crystal & symmetry & case & functional & result \\
\hline
Sc5Al2Sb & I4/mcm & antimony-121 Mössbauer spectra & r²SCAN & isomer shift (IS) at the Sb site relative to InSb 1.78 mm/s; electric quadrupole interaction parameter eQV_zz for antimony 3.87 mm/s; principal EFG component Vzz at the Sb site -8.82 ×10²¹ V/m²; Sb-site field-gradient asymmetry parameter 0.00 \\
SrSbAs & P2_1/m & antimony-121 Mössbauer spectra & r2SCAN+rVV10 & isomer shift (IS) at the Sb site relative to InSb -1.85 mm/s; electric quadrupole interaction parameter eQV_zz for antimony 4.61 mm/s; principal EFG component Vzz at the Sb site -10.5 ×10²¹ V/m² \\
MgGeSb2 & I-42d & antimony-121 Mössbauer spectra & r2SCAN+rVV10 & isomer shift (IS) at the Sb site relative to InSb 0.31 mm/s; electric quadrupole interaction parameter eQV_zz for antimony 15.49 mm/s; principal EFG component Vzz at the Sb site -35.3 ×10²¹ V/m²; Sb-site field-gradient asymmetry parameter 0.69 \\
LaYSb2 & R-3m & 121Sb Mössbauer spectrum & r2SCAN+rVV10 & isomer shift (IS) at the Sb site relative to InSb 1.24 mm/s; electric quadrupole interaction parameter eQV_zz for antimony -0.02 mm/s; principal EFG component Vzz at the Sb site 0.051 ×10²¹ V/m²; Sb-site field-gradient asymmetry parameter 0.00 \\
Rh8SnSb2 & Immm & antimony-121 Mössbauer spectra & r²SCAN & isomer shift (IS) at the Sb site relative to InSb 2.17 mm/s; electric quadrupole interaction parameter eQV_zz for antimony 3.18 mm/s; principal EFG component Vzz at the Sb site -7.26 ×10²¹ V/m²; Sb-site field-gradient asymmetry parameter 0.45 \\
TlMn2SbCl8 & C2/m & antimony-121 Mössbauer spectra & r2SCAN+rVV10 & isomer shift (IS) at the Sb site relative to InSb -10.54 mm/s; electric quadrupole interaction parameter eQV_zz for antimony 0.39 mm/s; principal EFG component Vzz at the Sb site -0.88 ×10²¹ V/m²; Sb-site field-gradient asymmetry parameter 0.45 \\
V4ZnC2Sb & P-6m2 & antimony-121 Mössbauer spectra & r²SCAN & isomer shift (IS) at the Sb site relative to InSb 0.28 mm/s; electric quadrupole interaction parameter eQV_zz for antimony 10.50 mm/s; principal EFG component Vzz at the Sb site -23.9 ×10²¹ V/m²; Sb-site field-gradient asymmetry parameter 0.09 \\
BaAgSb & P-6m2 & 121Sb Mössbauer spectrum & r2SCAN+rVV10 & isomer shift (IS) at the Sb site relative to InSb 1.40 mm/s; electric quadrupole interaction parameter eQV_zz for antimony 6.26 mm/s; principal EFG component Vzz at the Sb site -14.3 ×10²¹ V/m²; Sb-site field-gradient asymmetry parameter 0.00 \\
MoFeSb & F-43m & 121Sb Mössbauer spectrum & r²SCAN & isomer shift (IS) at the Sb site relative to InSb 3.07 mm/s; electric quadrupole interaction parameter eQV_zz for antimony 0.00 mm/s \\
CdSbO2I & P21/m & 121Sb Mössbauer spectrum & r²SCAN & isomer shift (IS) at the Sb site relative to InSb -4.69 mm/s; electric quadrupole interaction parameter eQV_zz for antimony 13.13 mm/s; principal EFG component Vzz at the Sb site -30.0 ×10²¹ V/m²; Sb-site field-gradient asymmetry parameter 0.47 \\
O′3-type Na3Co2SbO6 & - & antimony-121 Mössbauer spectra & r²SCAN & isomer shift (IS) at the Sb site relative to InSb 7.11 mm/s; electric quadrupole interaction parameter eQV_zz for antimony -1.15 mm/s; principal EFG component Vzz at the Sb site 2.63 ×10²¹ V/m²; Sb-site field-gradient asymmetry parameter 0.37 \\
CaGa2Sb2 & P6_3/mmc & antimony-121 Mössbauer spectra & r2SCAN+rVV10 & isomer shift (IS) at the Sb site relative to InSb 1.11 mm/s; electric quadrupole interaction parameter eQV_zz for antimony 4.53 mm/s; principal EFG component Vzz at the Sb site -10.3 ×10²¹ V/m²; Sb-site field-gradient asymmetry parameter 0.00 \\
Y5Si2Sb2 & Cmce & antimony-121 Mössbauer spectra & r2SCAN+rVV10 & isomer shift (IS) at the Sb site relative to InSb 1.48 mm/s; electric quadrupole interaction parameter eQV_zz for antimony 1.37 mm/s; principal EFG component Vzz at the Sb site -3.12 ×10²¹ V/m²; Sb-site field-gradient asymmetry parameter 0.85 \\
ThSbTe & P4/nmm & antimony-121 Mössbauer spectra & r2SCAN+rVV10 & isomer shift (IS) at the Sb site relative to InSb -0.56 mm/s; electric quadrupole interaction parameter eQV_zz for antimony 11.65 mm/s; principal EFG component Vzz at the Sb site -26.6 ×10²¹ V/m²; Sb-site field-gradient asymmetry parameter 0.00 \\
Rb2AuSb & Cmcm & 121Sb Mössbauer spectrum & r2SCAN+rVV10 & isomer shift (IS) at the Sb site relative to InSb 1.01 mm/s; electric quadrupole interaction parameter eQV_zz for antimony 6.15 mm/s; principal EFG component Vzz at the Sb site -14.0 ×10²¹ V/m²; Sb-site field-gradient asymmetry parameter 0.04 \\
RbUSbO6 & Imma & antimony-121 Mössbauer spectra & r²SCAN & isomer shift (IS) at the Sb site relative to InSb 8.40 mm/s; electric quadrupole interaction parameter eQV_zz for antimony 2.37 mm/s; principal EFG component Vzz at the Sb site -5.40 ×10²¹ V/m²; Sb-site field-gradient asymmetry parameter 0.12 \\
Gd5CoSb2 & Pnma & antimony-121 Mössbauer spectra & r2SCAN+rVV10 & isomer shift (IS) at the Sb site relative to InSb 1.71 mm/s; electric quadrupole interaction parameter eQV_zz for antimony -1.78 mm/s; principal EFG component Vzz at the Sb site 4.07 ×10²¹ V/m²; Sb-site field-gradient asymmetry parameter 0.95 \\
Tl2BiSbTe4 & P2/m & antimony-121 Mössbauer spectra & r2SCAN+rVV10 & isomer shift (IS) at the Sb site relative to InSb -6.77 mm/s \\
Ba2InSbO & P2_1/m & antimony-121 Mössbauer spectra & r2SCAN+rVV10 & isomer shift (IS) at the Sb site relative to InSb 0.79 mm/s; electric quadrupole interaction parameter eQV_zz for antimony 6.94 mm/s; principal EFG component Vzz at the Sb site -15.8 ×10²¹ V/m²; Sb-site field-gradient asymmetry parameter 0.08 \\
Y6SbP4 & Cmcm & antimony-121 Mössbauer spectra & r²SCAN & isomer shift (IS) at the Sb site relative to InSb 1.51 mm/s; electric quadrupole interaction parameter eQV_zz for antimony 5.04 mm/s; principal EFG component Vzz at the Sb site -11.5 ×10²¹ V/m²; Sb-site field-gradient asymmetry parameter 0.79 \\
Na2AuSbCl6 & P1 & antimony-121 Mössbauer spectra & r2SCAN+rVV10 & isomer shift (IS) at the Sb site relative to InSb -9.43 mm/s; electric quadrupole interaction parameter eQV_zz for antimony -2.51 mm/s; principal EFG component Vzz at the Sb site 5.72 ×10²¹ V/m²; Sb-site field-gradient asymmetry parameter 0.83 \\
Sr3Ni6Sb4As2 & Immm & antimony-121 Mössbauer spectra & r²SCAN & isomer shift (IS) at the Sb site relative to InSb 1.02 mm/s; electric quadrupole interaction parameter eQV_zz for antimony -9.95 mm/s; principal EFG component Vzz at the Sb site 22.7 ×10²¹ V/m²; Sb-site field-gradient asymmetry parameter 0.15 \\
La3FeSb & Pm-3m & 121Sb Mössbauer spectrum & r2SCAN+rVV10 & isomer shift (IS) at the Sb site relative to InSb 1.44 mm/s; electric quadrupole interaction parameter eQV_zz for antimony 0.00 mm/s \\
Ba8Au2Sb & Cm & antimony-121 Mössbauer spectra & r²SCAN & isomer shift (IS) at the Sb site relative to InSb 1.05 mm/s; electric quadrupole interaction parameter eQV_zz for antimony -2.27 mm/s; principal EFG component Vzz at the Sb site 5.19 ×10²¹ V/m²; Sb-site field-gradient asymmetry parameter 0.04 \\